First-principles data

Formula	Symmetry	Case	Theory	Result	expt.
(100)-oriented AlB₂As₃ surface	I4̄m2, no. 119	3.5 Å thick film	DFT (LDA)	conduction band minimum below the vacuum level 4.2 eV	-
KPbOF	F-43m	-	vdW-DF-cx	magnetic moment 0.0 μB per atom	-
Mo₁₂PtSi₃	Pmmm, no. 47	-	DFT (r2SCAN)	CIE 1976 lightness 83; CIELAB red-green coordinate a* 1; b* value 1; CIE 1976 a,b chroma 1	-
sphalerite zinc telluride	-	under biaxial strain of +0.75% in the (111) plane	DSH	computed lowest direct band-gap energy E_dir 2.348 eV	unstrained ZnTe (F-43m): band gap 2.26 eV (298 K)
SnNb(PO₄)₂	C2/m, no. 12	-	DFT (r2SCAN)	elastic constant C44 54.3 GPa; elastic constant C55 35.3 GPa; elastic constant C66 37.0 GPa; elastic constant C15 -21.8 GPa; elastic constant C25 -29.0 GPa; elastic constant C35 -15.4 GPa	-
Ca₆Au₅Sn	Immm, no. 71	-	DFT (r2SCAN)	electric field gradient (EFG) Vzz at tin nuclei -10.2 ×10²¹ V/m²; asymmetry parameter η of the Sn EFG tensor 0.35	-
Zn₂SiS₂	R3m, no. 160	-	DFT (r2SCAN)	volume per atom 20 Å³ per atom	-
CuH10As4O16	P-1	-	r2SCAN+rVV10	shortest H–O bond length 0.98 Å; shortest As–O bond length 1.66 Å; shortest Cu–O bond length 1.92 Å	-
CuC₄N₆	P4₂/mnm, no. 136	with the lattice vectors of MnC₄N₆	DFT (r2SCAN)	incompressibility 17 GPa	-
film of cubic ZnS (110) on La₂Zr₂O₇ (110)	-	-	r2SCAN+rVV10	work of separation 0.769 J/m²; minimum interfacial distance 1.97 Å; interface dipole potential 1.63 eV	-
Ca2Pd2Sn	C2/c	(11-3) surface	DFT (r2SCAN)	surface energy γ 0.9 J/m²	-
BaIn₂Sb₄	Pnma, no. 62	temperature: 300	Boltzmann equation in PBEsol	average lattice thermal conductivity at room temperature from the Boltzmann transport equation (PBEsol) 0.90 W/mK; lowest directional κL at room temperature from the PBEsol phonon Boltzmann transport equation 0.60 W/mK; ratio of κph in the most conductive direction to that in the least conductive (300 K, Boltzmann equation, PBEsol) 2.20; PBEsol-BTE average phonon linewidth normalized by frequency at room temperature 2.22 %; relative contribution of phonon coherences to the lattice thermal conductivity at room temperature (BTE, PBEsol) 13.86 %	thermal conductivity 1.7 W/(m K) (polycrystal, 298 K, ingot sample, total, approximate)